Simulation summary

[r2SCAN+rVV10] La6PTe3S2 in C2/m: E_hull = 0.0 meV atom⁻¹, cohesive energy = 5.63 eV atom⁻¹, electronic DOS g(EF) = 0.38 per eV per atom, unenhanced Sommerfeld coefficient γ = 10.7 mJ/(mol K²), density ρ = 6.11 g cm⁻³, heat of formation with spin-orbit effects included = -2.078 eV atom⁻¹
[r²SCAN] Zr3C2 in P-3m1: E_hull = 39 meV atom⁻¹, cohesive energy = 7.31 eV atom⁻¹, electronic DOS g(EF) = 0.38 per eV per atom, unenhanced Sommerfeld coefficient γ = 4.45 mJ/(mol K²), density ρ = 6.28 g cm⁻³
[r²SCAN] Mg2Ni2In in Immm: E_hull = 39 meV atom⁻¹, cohesive energy = 3.18 eV atom⁻¹, electronic DOS g(EF) = 0.43 per eV per atom, unenhanced Sommerfeld coefficient γ = 5.05 mJ/(mol K²), density ρ = 5.69 g cm⁻³
[PET-OMAD-S (machine-learned potential)] GaB2NP2 in P3m1: lowest optical-branch frequency at the BZ center (negative for an imaginary mode) = 135.4 cm⁻¹, mean linear thermal expansivity at room temperature = 3.990 ppm/°C, α⊥c(300 K) = 4.026 ppm/°C, linear thermal expansivity along c at room temperature = 3.918 ppm/°C, Grüneisen constant γ at room temperature = 0.834, constant-pressure heat capacity at room temperature = 96.96 J/(mol K)
[r2SCAN+rVV10] amorphous tantalum hafnium oxide (Ta0.67Hf0.33O2.335) (remark: a learned potential made the glass): lattice vibrational entropy at room temperature = 2.44 k_B per atom, zero-point vibrational energy = 70.7 meV atom⁻¹
[PBEsol+DMFT] LaFe4Al8 in I4/mmm, -2.25% biaxial strain in the (001) plane, other dimensions held: γ = 125.42 mJ/(mol K²)
[r²SCAN] ordered Sc3SiSe0.5S1.5 in C2/m: E_hull = 32 meV atom⁻¹, cohesive energy = 5.38 eV atom⁻¹, electronic DOS g(EF) = 0.30 per eV per atom, unenhanced Sommerfeld coefficient γ = 4.26 mJ/(mol K²), density ρ = 3.62 g cm⁻³
[PBEsol+DMFT] AlCoIrNi in Pmmm: γ = 21.868 mJ/(mol K²)
[PBEsol+DMFT] MoCr4Al in F-43m, -0.75% uniaxial strain along [110]: γ = 10.788 mJ/(mol K²)
[r2SCAN, harmonic, at constant volume] 27R-SiC in R3m: CV(298 K) from r2SCAN harmonic phonons = 26.4 J/(mol K); vs experiment: SiC (phase not stated): heat capacity = 27 J/(mol K) (typical value)
[PBEsol+DMFT] MnB4, (010) film, about 11 Å thick, with Al for the outermost B: γ = 6.720 mJ/(mol K²)
[r²SCAN] Ga-1212 (Sr2YCu2GaO7): vibrational entropy S_vib at T = 50 K = 21 J/(mol K), vibrational entropy S_vib at T = 100 K = 79 J/(mol K), vibrational entropy S_vib at T = 200 K = 202 J/(mol K), vibrational entropy S_vib at T = 298 K = 300 J/(mol K), vibrational entropy S_vib at T = 600 K = 503 J/(mol K), vibrational entropy S_vib at T = 1000 K = 663 J/(mol K)
[PBEsol+DMFT] FeGa2Al6, thin (10-10)-oriented layer, ~12 Å thick, indexed on the ordered crystal's axes, outermost Al replaced by Tl: γ = 13.032 mJ/(mol K²)
[r²SCAN] Ag5TeO4 in C2/m: E_hull = 83 meV atom⁻¹, cohesive energy = 3.20 eV atom⁻¹, electronic DOS g(EF) = 0.10 per eV per atom, unenhanced Sommerfeld coefficient γ = 2.2 mJ/(mol K²), density ρ = 8.25 g cm⁻³, heat of formation with spin-orbit effects included = -0.397 eV atom⁻¹
[r²SCAN] La2CuAu in P21/m: E_hull = 18 meV atom⁻¹, cohesive energy = 4.31 eV atom⁻¹, electronic DOS g(EF) = 0.65 per eV per atom, unenhanced Sommerfeld coefficient γ = 6.12 mJ/(mol K²), density ρ = 8.43 g cm⁻³, heat of formation with spin-orbit effects included = -0.536 eV atom⁻¹
[r²SCAN] GdZnIn in P63/mmc: E_hull = 30 meV atom⁻¹, cohesive energy = 3.16 eV atom⁻¹, electronic DOS g(EF) = 0.43 per eV per atom, unenhanced Sommerfeld coefficient γ = 3.00 mJ/(mol K²), density ρ = 8.15 g cm⁻³
[r²SCAN] Sr2Ni2Cu15 in R-3m: E_hull = 46 meV atom⁻¹, cohesive energy = 3.76 eV atom⁻¹, electronic DOS g(EF) = 0.39 per eV per atom, unenhanced Sommerfeld coefficient γ = 17.5 mJ/(mol K²), density ρ = 7.84 g cm⁻³
[r²SCAN] pure PtAl: ΔV/V on formation from the elements = -7.00 %, enthalpy of formation from the elements = -214 kJ/mol, energy with respect to the most stable combination of other phases = -15.8 kJ/mol
[r²SCAN] Cs3(B12H12)I in R-3m: vibrational entropy S_vib at T = 50 K = 101 J/(mol K), vibrational entropy S_vib at T = 100 K = 190 J/(mol K), vibrational entropy S_vib at T = 200 K = 302 J/(mol K), vibrational entropy S_vib at T = 298 K = 400 J/(mol K), vibrational entropy S_vib at T = 600 K = 678 J/(mol K), vibrational entropy S_vib at T = 1000 K = 955 J/(mol K)
[r²SCAN] Nb3GeC2 in P63/mmc: E_hull = 33 meV atom⁻¹, cohesive energy = 6.99 eV atom⁻¹, electronic DOS g(EF) = 0.46 per eV per atom, unenhanced Sommerfeld coefficient γ = 6.48 mJ/(mol K²), density ρ = 7.82 g cm⁻³
[r2SCAN+U] Ca5Cr3O12Cl in P63: heat capacity at constant volume (50 K) = 76 J/(mol K), heat capacity at constant volume (100 K) = 197 J/(mol K), heat capacity at constant volume (200 K) = 338 J/(mol K), heat capacity at constant volume (298 K) = 405 J/(mol K), heat capacity at constant volume (600 K) = 483 J/(mol K), heat capacity at constant volume (1000 K) = 508 J/(mol K)
[PBEsol+DMFT] Ta5Cu in Cmmm: γ = 9.786 mJ/(mol K²)
[r²SCAN] LaMn12C6 in R-3m: E_hull = 142 meV atom⁻¹, cohesive energy = 4.63 eV atom⁻¹, electronic DOS g(EF) = 0.34 per eV per atom, unenhanced Sommerfeld coefficient γ = 15.4 mJ/(mol K²), density ρ = 6.98 g cm⁻³
[r²SCAN] Pt5Ge2 in C2/c: E_hull = 3 meV atom⁻¹, cohesive energy = 5.53 eV atom⁻¹, electronic DOS g(EF) = 0.47 per eV per atom, unenhanced Sommerfeld coefficient γ = 7.77 mJ/(mol K²), density ρ = 16.4 g cm⁻³, heat of formation with spin-orbit effects included = -0.328 eV atom⁻¹
[r2SCAN, harmonic] LiSr2GaAs2F2 in P-4m2: band-edge frequency ratio f_upper/f_lower of the first phononic bandgap calculated with r2SCAN (1 if no gap exists) = 1.02, zero-point energy (ZPE) calculated with r2SCAN = 36.8 meV atom⁻¹, vibrational entropy S_vib at 298 K (r2SCAN) = 244.8 J/(mol K)
[r2SCAN+U] ZnMnIrO6 in P-31c: heat capacity at constant volume (50 K) = 20.7 J/(mol K), heat capacity at constant volume (100 K) = 59.4 J/(mol K), heat capacity at constant volume (200 K) = 124.2 J/(mol K), heat capacity at constant volume (298 K) = 163.8 J/(mol K), heat capacity at constant volume (600 K) = 205.2 J/(mol K), heat capacity at constant volume (1000 K) = 216.9 J/(mol K)
[r2SCAN+rVV10, harmonic] Tb5GeTe4 in C2/m, element: Te: band-edge frequency ratio f_upper/f_lower of the first phononic bandgap calculated with r2SCAN (1 if no gap exists) = 1.16, zero-point energy (ZPE) calculated with r2SCAN = 20.6 meV atom⁻¹, vibrational entropy S_vib at 298 K (r2SCAN) = 432 J/(mol K), centroid of the Te-projected phonon DOS calculated with r2SCAN = 116 cm⁻¹, mean force constant of Te (r2SCAN) = 110 N/m, single-axis r.m.s. atomic displacement √⟨u²⟩ of Te at T = 0 K (r2SCAN meta-GGA) = 0.0367 angstrom
[r2SCAN+rVV10] Tl4Ce3InSe8 in R-3m: E_hull = 37 meV atom⁻¹, cohesive energy = 4.23 eV atom⁻¹, electronic DOS g(EF) = 0.33 per eV per atom, unenhanced Sommerfeld coefficient γ = 12.3 mJ/(mol K²), density ρ = 6.87 g cm⁻³, heat of formation with spin-orbit effects included = -1.274 eV atom⁻¹
[PBEsol+DMFT] FeIr2Co in Pmmn, +2% isotropic strain within the (001) plane: γ = 42.60 mJ/(mol K²)
[PET-OMAD-S (machine-learned potential)] scheelite SrWO4 in I41/a: lowest optical-branch frequency at the BZ center (negative for an imaginary mode) = 64.79 cm⁻¹, mean linear thermal expansivity at room temperature = 11.64 ppm/°C, Grüneisen constant γ at room temperature = 1.083, constant-pressure heat capacity at room temperature = 117.00 J/(mol K), third-law entropy at 298.15 K = 143.88 J/(mol K); vs experiment: linear thermal expansion coefficient = 10.5 10⁻⁶/K (scheelite, single crystal, along a), heat capacity = 125.5 J/(mol K) (298 K), standard entropy = 138 J/(mol K) (tetragonal, 298 K)
[r²SCAN] PtGa with Al on 1 of 12 Ga sites: ΔV/V on formation from the elements = -13.2 %, enthalpy of formation from the elements = -0.712 eV/atom, energy with respect to the most stable combination of other phases = 0.00034 eV/atom
[r²SCAN] YAuZnIn in F-43m: E_hull = 95 meV atom⁻¹, cohesive energy = 3.43 eV atom⁻¹, electronic DOS g(EF) = 0.27 per eV per atom, unenhanced Sommerfeld coefficient γ = 2.60 mJ/(mol K²), density ρ = 9.50 g cm⁻³, heat of formation with spin-orbit effects included = -0.589 eV atom⁻¹